Simulation summary

According to r2SCAN+U, rhombohedral BeCo₂Al₆O₁₂ (space group R3̄m) has a total spin moment of 0.00 μB/formula unit.
At the hybrid DFT (HSE06) level, monoclinic Fe₅Rh (space group C2/m) shows a total spin moment of 15.51 μB/formula unit.
At the DFT (r2SCAN) level, chalcopyrite CdSiAs2 (space group I-42d) shows a total spin moment of 0.00 μB/formula unit.
At the r2SCAN+rVV10 level, Tb3SnTe2 (space group C2/c) (remark: 4f moments left out) shows a total spin moment of 0.00 μB/formula unit.
According to DFT-PBEsol, orthorhombic CoAg (space group Cmmm) (remark: another spin order may be lower) has a total spin moment of 1.78 μB/formula unit.
At the DFT (r2SCAN) level, tetragonal ZrCu₂Si₂ (space group P4/nmm) shows a total spin moment of 0.00 μB/formula unit.
At the AM05 level, rhombohedral MnFe₂Ni (space group R3̄m) (remark: doubtful; another spin order may be lower) shows a total spin moment of 2.27 μB/formula unit.
According to DFT (r2SCAN), monoclinic AgZn₃F₈ (space group Cm) has a total spin moment of 1.00 μB/formula unit.
At the r2SCAN+U level, orthorhombic LiMo₂O₄ (space group Imma) shows a total spin moment of 0.00 μB/formula unit.
According to DFT (r2SCAN), monoclinic CoPd₃In₂ (space group Cm) (remark: another spin order may be lower) has a total spin moment of 1.77 μB/formula unit.
At the DFT (r2SCAN) level, orthorhombic SrMg₂O₃ (space group Immm) shows a total spin moment of 0.00 μB/formula unit.
At the DFT (r2SCAN) level, Ruddlesden-Popper Sr2ZrO4 (space group I4/mmm) shows a total spin moment of 0.00 μB/formula unit.
According to r2SCAN+U, triclinic Li₂AgNiCl₆ (space group P1) has a total spin moment of 0.00 μB/formula unit.
At the DFT (r2SCAN) level, hexagonal AlTi₃N₂ (space group P6₃/mmc) shows a total spin moment of 0.00 μB/formula unit.
At the r2SCAN+U level, triclinic BiMnO(AsO₄) (space group P1̄) shows a total spin moment of 0.00 μB/formula unit.
According to r2SCAN+rVV10, As2SeS (space group Pc) has a total spin moment of 0.00 μB/formula unit.